First-principles data

| crystal | symmetry | theory | remark | result |
|---|---|---|---|---|
| Ca3Pt2Au2 | R3 | r2SCAN | - | net magnetic moment 0.00 μB/formula unit |
| KNaZn2Sb2 | P-3m1 | r2SCAN | - | total magnetic moment 0.00 μB per formula unit |
| YCrO3 | R-3c | HSE06 | not the ground state | total magnetic moment 3.0 μB per formula unit |
| Na3Tl3CoF8 | R-3m | r²SCAN+U | - | total magnetic moment per formula unit 3.0 μB |
| Fe8Co4GaGe3 | P-43m | r2SCAN | another spin order may be lower | net moment 24.3 μB/formula unit |
| CdIn2Se2S2 | P-42m | r²SCAN+rVV10 | - | net moment 0.00 μB per formula unit |
| Ta2MoO7 | P21/c | r2SCAN | - | total spin moment per formula unit 0.00 μB |
| Cr2AlInSe6 | Cm | rev-vdW-DF2 | another spin order may be lower | total spin moment 6.0 μB per formula unit |
| Zr7MoO16 | P1 | r2SCAN | the magnetic order is undecided | magnetic moment 2.00 μB per formula unit |
| Cs2LiGaAs2 | Cmce | HSE06+D3 | - | total spin moment 0.00 μB per formula unit |
| TaNbN2 | P-3m1 | r2SCAN | - | magnetic moment per formula unit 0.00 μB |
| CrCo2Ir | Ama2 | r2SCAN | - | total magnetic moment 0.99 μB/formula unit |
| CaPd3As2 | C2/m | r2SCAN | - | net magnetic moment 0.00 μB/formula unit |
| SnTe | Pnma | rev-vdW-DF2 | - | net magnetic moment per formula unit 0.00 μB |
| KGaSe2 | I-4m2 | r²SCAN+rVV10 | - | net magnetic moment 0.00 μB/formula unit |
| CuCrTe2 | Cm | r2SCAN | not the ground state | magnetic moment 0.00 μB per formula unit |